Simulation summary

| compound | symmetry | theory | electron DOS effective mass [m0] | effective conduction band density of states (300 K) [per cm³] | splitting between the lowest and second-lowest conduction bands [eV] | effective hole mass [m0] | effective hole mass for density of states calculations [m0] | effective valence band density of states (300 K) [per cm³] |
|---|---|---|---|---|---|---|---|---|
| barium metavanadate | C2/m | r²SCAN | 7.7 | 5.4e+20 | 0.11 | 1.8 | 3.5 | 1.6e+20 |